With the Bethe-Salpeter equation (on r2SCAN's bands), we obtain for InAlSiO4 in P63 (gap: G0W0) a BSE binding energy of the lowest singlet exciton of 0.668 eV, an energy of the first bright exciton relative to the lowest singlet exciton of 0.000 meV, a splitting between the lowest singlet and the first non-dark singlet of 0.000 meV, a total oscillator strength per unit volume of the lowest-energy bright exciton of 5.84 per nm³, a f<sub>osc</sub> (first bright exciton, optimal polarization) of 8.8 per nm³ and a singlet–triplet exchange splitting of the lowest exciton of 984.5 meV.

Calculations on Cs2Rb2ZnP2 in R-3m with HSEsol yield an atomic volume of 39.5 Å³ per atom.